Calculated properties

With DFT-r2SCAN, we obtain for Zn4Cu5Te3O18 [C2/c] a hole mass (along b) of 8.9 m_e, a hole mass (at 3° from a) of 9.0 m_e and a hole mass (at 3° from the normal to the ab plane) of 20 m_e.
With DFT-r2SCAN, we obtain for Ca3SiO4Br2 [P-1] an electronic permittivity of 3.14, an ionic permittivity of 9.24, a refractive index of 1.77, a birefringence of 0.026, a reflectance below the gap of 0.077 and an electronic polarisability of 17.8 Å³ per formula unit.
With HSE06 + spin-orbit coupling, we obtain for electrons in the conduction band of Sn2BaO3 [C2/c] a Seebeck coefficient at 900 K (doping 1e+18 per cm³) of -673 μV/K, a Seebeck coefficient at 900 K (doping 1e+19 per cm³) of -474 μV/K, a Seebeck coefficient at 900 K (doping 1e+20 per cm³) of -276 μV/K and a Seebeck coefficient at 900 K (doping 1e+21 per cm³) of -84 μV/K.
Calculations on ordered La2SbTe0.5S0.5 [Imma] with r2SCAN+rVV10 yield a mean Bader charge (La) of 1.57 e, a mean Bader charge (Sb) of -1.67 e, a mean Bader charge (Te) of -1.41 e and a mean Bader charge (S) of -1.52 e.
With r2SCAN+U, we obtain for BiMnO5P [P2_1/c] an electrons per atom (filled shells, P 3p) of 1.0, a band centre from the valence band top (filled shells, P 3p) of -6.37 eV, an electrons per atom (filled shells, O 2p) of 5.1 and a band centre from the valence band top (filled shells, O 2p) of -3.97 eV.
Calculations on MnSrBaSe3(100) [Pnma] (terminated by Sr over Se, Ba, Se, Mn and Se) with r2SCAN+rVV10 yield a surface energy of 0.77 J/m2.
With DFT-r2SCAN, we obtain for AlLuO3 perovskite(001) (7.6 Å thick) a mean distance to the nearest neighbour of 1.933 Å, a distance between the film's outermost nuclei of 6.869 Å and a shortest distance between two atoms of 1.828 Å.
With r2SCAN+rVV10, we obtain for Cmc21 Si2N2O(110) on Fm-3m ZrO2(110) a work of separation of 2.37 J/m², a shortest distance across of 1.64 Å and an interface dipole of 1.94 eV.
Calculations on amorphous 47.7ZnO–16.3In2O3–27.9SnO2–8.1WO3 (mol%) with r2SCAN+rVV10 (remark: a learned potential made the glass) yield a harmonic heat capacity (500 K) of 0.455 J/(g K) and a harmonic heat capacity (600 K) of 0.469 J/(g K).
With r2SCAN with HSE06 band edges, we obtain for a C_{O} center in Rh2O3(II)-type Ga2O3 (position 8d, fractional coordinates 0.15, 0.39, 0.4, growth limit with the lowest E_form for this defect) (remark: further charges may be stable) a formation energy with Fermi level at valence band top (charge +4) of -6.31 eV, a formation energy with Fermi level at valence band top (charge +3) of -3.17 eV, a formation energy with Fermi level at valence band top (charge +1) of 2.30 eV, a formation energy with Fermi level at valence band top (charge 0) of 4.99 eV and a formation energy with Fermi level at valence band top (charge -1) of 7.88 eV.
With MACE-MPA-0 (machine-learned potential), we obtain for CdBeSi2As4 [I-4] a volume of 22.2 Å³/atom.
Calculations on Pm-3m TaIr3(100) on P4/nmm ZrSiS(001) with r2SCAN+rVV10 yield a work of separation of 2.55 J/m², a shortest distance across of 2.34 Å and a contact potential of 0.23 eV.
Calculations on In4PdNiSr2 [Amm2] with DFT-r2SCAN yield a permittivity at 633 nm (ε1) of -1.1 and a permittivity at 633 nm (ε2) of 15.
Calculations on CuFeHf2O6 [P21/c] with r2SCAN+U yield a formation energy of -2.80 eV/atom.
Calculations on RuBiO4 [P2_1/c] with r2SCAN and PBEsol+U yield a static dielectric constant of 77.7.
With DFT-r2SCAN, we obtain for Ga2AgCa8 [C2/m] an electrons per atom (filled shells, Ag 4d) of 9.9, a band centre from the Fermi level (filled shells, Ag 4d) of -4.78 eV, an electrons per atom (filled shells, Ga 4s) of 1.7, a band centre from the Fermi level (filled shells, Ga 4s) of -5.69 eV, an electrons per atom (filled shells, Ga 4p) of 3.9 and a band centre from the Fermi level (filled shells, Ga 4p) of -1.08 eV.
With r2SCAN+rVV10, we obtain for BeO(10-10) on top of tetragonal BaTiO3(210) a work of separation of 1.64 J/m², a shortest distance across of 1.60 Å and an interface dipole of 0.665 eV.
With r2SCAN+rVV10, we obtain for ZrF4 [Ccce] a field gradient Vzz (Zr) of 9.79 ×10²¹ V/m², a field gradient's asymmetry (Zr) of 0.16, a quadrupole coupling size (Zr) of 41.6 MHz, a highest NQR line (Zr) of 12.4 MHz, a field gradient Vzz (F) of 6.95 ×10²¹ V/m² and a field gradient's asymmetry (F) of 0.82.
With r2SCAN+rVV10, we obtain for GaSr2SbSe5 [Cmc2_1] (at a temperature of 600 K) a median speed (heat carriers along the worst direction) of 1.3 km/s and a median lifetime (heat carriers along the worst direction) of 4.6 ps.
Calculations on ScZr2Rh9 [P4/mmm] with DFT-r2SCAN yield an absorption of a small sphere in water (400 to 700 nm) of 13 μm²/μm³ and an absorption of a small sphere in water (700 to 1350 nm) of 2.8 μm²/μm³.
With r2SCAN+rVV10, we obtain for USr2Li3Se6 [C2/m] a calculated band gap of 1.46 eV.
Calculations on Bi2RuSc6 [P-62m] with DFT-r2SCAN yield a resistivity times mean free path along worst axis of 42.2 ×10⁻¹⁶ Ω m² and a spin polarisation of current of 29 %.
Calculations on Mn6Mg4RbO15(100) [Im-3m] (terminated by 4 O over Mg4Mn2) with DFT-r2SCAN yield a work function of 4.90 eV.
Calculations on CuRh2Hf3 [P4/mmm] with DFT-r2SCAN yield a states at Fermi level with spin-orbit coupling of 0.73 per eV per atom and a cohesive energy with spin-orbit coupling of 6.05 eV/atom.
Calculations on Ca3AlSb3 [Pnma] with r2SCAN+rVV10 yield a magnetic moment of 0.00 μB/atom.
Calculations on Cu2ScMg [P6_3/mmc] with DFT-r2SCAN yield a volume of 16.6 Å³/atom.
With MACE-MPA-0 (machine-learned potential), we obtain for NiIrMnNb [Pmmm] a volume of 13.9 Å³/atom.
Calculations on C10H6B2F4N4 [C2/m] with r2SCAN+D3(BJ) yield a formation energy of -0.53 eV/atom.
Calculations on Na migration by the vacancy mechanism in ZnO [P63mc] (wurtzite, on Zn's site, paired with a vacancy of Zn, charge -3) with DFT-HSE06 (remark: The guest and the vacancy have formal charges of one sign, so they may repel, and be kept together only by the definition) yield a migration barrier (within the (0 0 1) plane) of 1.25 eV and a top of the highest hop in which the guest moves of 0.61 eV.
With GAM, we obtain for a Ga_{Zr} center in CdI2-type ZrTe2 (with 11.1% gallium) a density of states within about 0.4 eV of the Fermi level of 0.366 states/eV per atom.
With DFT-r2SCAN, we obtain for AuPdRhHf [Pmmm] a states at the Fermi level of 0.13 per eV per atom.
With r2SCAN+rVV10, we obtain for VTaCSe2 [P3m1] a log moment slope with log volume of 9.08 and a hydrostatic bulk modulus of 52.7 GPa.